Calculated properties

Ce2PI2 (P-3m1, #164); r²SCAN+rVV10; unit-cell volume: 170.7 Å³; number of atoms in the cell: 5; volume per atom: 34.13 Å³
V2Cl (C222, #21); DFT-r2SCAN; unit-cell volume (Z = 2): 90.07 Å³
Cs2Au6Br (P-3, #147); optB86b-vdW; unit cell volume: 272.5 Å³; number of atoms in the cell: 9; volume per atom: 30.28 Å³
LaGa2P3 (Pmc2_1, #26); r²SCAN+rVV10; cell volume: 1072 Å³; number of formula units Z: 8; volume per atom: 22.34 Å³
Cu2FeBr4 (I-42m, #121); HSE03; conventional cell volume (Z = 2): 382.3 Å³; volume per atom: 27.30 Å³
InGaN2 (R3m, #160); DFT-PBE; unit cell volume (hexagonal axes): 166.7 Å³; number of formula units Z: 3
MgCdZnS3 (P3m1, #156); PBE+D3(BJ); unit cell volume (6 atoms): 133.3 Å³
CrTiAsO6 (P-31c, #163); r²SCAN+U; unit cell volume: 176.8 Å³; number of formula units Z: 2
β-copper iodide (P-3m1, #164); PBE+D3(BJ); unit cell volume (Z = 2): 103.3 Å³
BaZrO3 (barium zirconate) (R-3c, #167); DFT-r2SCAN; unit cell volume (hexagonal axes): 446.1 Å³; number of formula units Z: 6
GaScN2 (P-6m2, #187); PET-OMat-S (machine-learned potential); unit cell volume: 50.35 Å³; number of formula units Z: 1
SnGe4Se5 (C2/m, #12); GAM; unit cell volume: 530.1 Å³; number of atoms in the cell: 20; volume per atom: 26.50 Å³
Ta4Co7Cu (C2/m, #12); DFT-PBEsol; unit cell volume: 295.4 Å³; number of atoms in the cell: 24
AcNi2Sb2 (P4/nmm, #129); DFT-r2SCAN; volume of the conventional unit cell (Z = 2): 212.2 Å³; volume per atom: 21.22 Å³
LaYGeI2 (P2/m, #10); PBE+D3(BJ); cell volume: 340.8 Å³; number of atoms in the cell: 10
BaCa2Pt9 (R-3m); DFT-r2SCAN; unit-cell volume (hexagonal axes): 682.2 Å³; number of atoms in the cell: 36
Al3NAs2 (P3m1); PET-MAD-S 1.6 (machine-learned potential); volume of the unit cell: 110.2 Å³; number of atoms in the cell: 6; volume per atom: 18.37 Å³
TiNbCrMnNi (P2_1/m, #11); DFT-r2SCAN; conventional cell volume: 1106 Å³; number of atoms in the cell: 80
LaCu4In (Cmmm, #65); SevenNet-0 (machine-learned potential); volume of the unit cell (12 atoms): 213.6 Å³; volume per atom: 17.80 Å³
galena (lead(II) sulfide) (Fm-3m, #225); LAK; unit cell volume (Z = 4): 226.9 Å³
YBiV2O8 (I-4m2, #119); DFT-PBEsol; cell volume (Z = 2): 328.9 Å³
AgAl (Fd-3m, #227); DFT-r2SCAN; cell volume: 270.7 Å³; number of formula units Z: 8
Ti3RuZnCd (I4/mmm, #139); DFT-r2SCAN; volume of the unit cell: 385.7 Å³; number of atoms in the cell: 24
LaBiAl2O6 (P4_2/mcm, #132); PET-OMAD-S (machine-learned potential); unit cell volume (20 atoms): 216.3 Å³
B31 nickel monosilicide; GFN1-xTB (tight binding) (remark: doubtful: it relaxed to a cell whose proportions differ from the given one's by over 8%); cell volume V (Z = 4): 111.6 Å³
SmCsSe2 (R-3m, #166); HISS; cell volume (hexagonal axes): 416.5 Å³; number of atoms in the cell: 12; volume per atom: 34.71 Å³
A15 Ta3Au; HSE12; unit-cell volume: 141.7 Å³; number of atoms in the cell: 8
LaBiTe (P4/nmm, #129); DFT-PBEsol; cell volume (6 atoms): 188.7 Å³; volume per atom: 31.44 Å³
Ta5HfC6 (P-3m1, #164); PET-MAD-S 1.6 (machine-learned potential); unit cell volume (Z = 1): 135.6 Å³
LiY(CN2)2 (Pbcn); r²SCAN+rVV10; unit cell volume (32 atoms): 408.3 Å³
YOBr3 (Cmc2_1, #36); r²SCAN+rVV10; conventional cell volume (20 atoms): 534.4 Å³; volume per atom: 26.72 Å³
Co2(PO4)F (C2/m, #12); r²SCAN+U+rVV10; unit-cell volume (32 atoms): 398.1 Å³